HSE06 predicts that a neutral ruthenium vacancy in tetragonal LaRuIrP2 (P4/nmm) (supercell of 30 atoms) has a density of states within about 0.4 eV of the Fermi level of 0.308 states/eV per atom. r2SCAN predicts that CuSi (Immm) has an electron phonon coupling lambda of 0.30, a three lowest branches share of lambda of 38 %, a superconducting temperature of 0.00 K, a superconducting temperature anisotropic of 0.00 K, a Sommerfeld coefficient with phonon enhancement of 1.5 mJ/(K² mol of formula units) and a states of both spins at Fermi level of 0.24 per eV per atom.